First-principles data

Q: What does r²SCAN+rVV10 give for Ta2BBr2 [P-3m1, trigonal]?
A: The plasma frequency anisotropy (ωp,max − ωp,min) is 4.25 eV.

Q: What does r2SCAN meta-GGA give for K2CaCu3Sb3 [P6_3/mcm, hexagonal]?
A: The plasma frequency anisotropy (ωp,max − ωp,min) is 4.40 eV.